Simulation summary

Within DFT (PBEsol), B20 chromium monosilicide (under biaxial strain of +3% in the (110) plane) (remark: doubtful: the average over energy may be far from the value at the Fermi level itself, and can even change the other way) is found to have a density of states N(E) averaged over approximately EF ± 0.2 eV of 1.126 states/eV per atom.

Within r2SCAN+rVV10, La4Te7 (space group P-42m) is found to have an absorption cross section per unit volume of a small sphere in water from 400 to 700 nm of 5.9 μm²/μm³ and an absorption cross section per unit volume of a small sphere in water from 700 to 1350 nm of 12 μm²/μm³.

Within BEEF-vdW, La2Ir4AlSn3 (space group P-4m2) is found to have a density of states N(E) averaged over approximately EF ± 0.4 eV of 0.631 states/eV per atom.

Within DFT (r2SCAN), RuSi (space group C2/m) is found to have a main component Vzz of the EFG tensor at Ru of -8.61 ×10²¹ V/m², a ruthenium electric field gradient (EFG) asymmetry parameter of 0.16, a magnitude of CQ(Ru) of 95.8 MHz, a highest nuclear quadrupole resonance frequency of ruthenium of 28.6 MHz, a main component Vzz of the EFG tensor at Si of -3.33 ×10²¹ V/m² and a silicon electric field gradient (EFG) asymmetry parameter of 0.31.

Sc2CoGa (space group P4/mmm) was studied in MACE-MPA-0 (machine-learned potential), where its formation energy from the elements equals -0.50 eV atom⁻¹.

Cr23C6 (space group Fm-3m) was studied in r2SCAN0, where its computed Eg equals 0.53 eV. As measured, Cr23C6 (Fm-3m) has a band gap of 0 eV (metallic, no gap).

Within r2SCAN+rVV10, ordered Rb1.5Li0.5CuCl4 (space group C2/m) is found to have a me* along b of 3.9 m_0, a me* at 3° from a of 4.8 m_0 and an electron effective mass along a direction 3° from the reciprocal axis c* of 20 m_0.

Th2SbON (space group I-4m2) was studied in DFT (r2SCAN), where its computed direct band gap with SOC equals 0.54 eV.

Sr4Cu2O7 (space group P21/c) was studied in hybrid DFT (HSE06), where its computed Eg^dir equals 2.31 eV.

BaCuAgAs2 (space group I-4m2) was studied in DFT (r2SCAN), where its minimum silver–arsenic bond distance d_min equals 2.63 Å, its minimum copper–arsenic bond distance d_min equals 2.63 Å and its minimum barium–arsenic bond distance d_min equals 3.45 Å.

Electrons in Mg(ClO3)2·2H2O (space group P21/c) was studied in r2SCAN+SOC, where its thermopower S with 1e+18 carriers/cm³ at 900 K equals -822 μV/K, its thermopower S with 1e+19 carriers/cm³ at 900 K equals -624 μV/K, its thermopower S with 1e+20 carriers/cm³ at 900 K equals -426 μV/K and its thermopower S with 1e+21 carriers/cm³ at 900 K equals -233 μV/K.

Within DFT (r2SCAN), Ba3Ga2Ge4O14 (space group P321) (at 600 K) is found to have a lattice thermal conductivity κL in the a direction of 2.0 W/(m·K), a κL,b of 2.0 W/(m·K) and a LTC along the c-axis of 2.6 W/(m·K).

Within r2SCAN+rVV10, a (101)-oriented Ba4TiBi4 surface (space group P-421c) is found to have a surface energy σ of 0.48 J m⁻².

Within hybrid DFT (HSE06), a germanium-for-silicon substitution (Ge_Si) in Sc3SiTe2 (space group C2/m) (1 out of 6) is found to have a density of states N(E) averaged over approximately EF ± 0.4 eV of 0.327 states/eV per atom.

A tellurium-on-selenium antisite (Te_Se) in Ag2CdGeTe3Se (space group Cm) (in the growth limit that most favours this defect) was studied in r2SCAN+rVV10 with HSE06 band edges, where its formation energy (charge 0, Fermi level at VBM) equals -0.06 eV.

Pm3Sm5N8 (space group R-3m) was studied in DFT (r2SCAN), where its E(VB) − E(VB−1) equals 0.00 eV.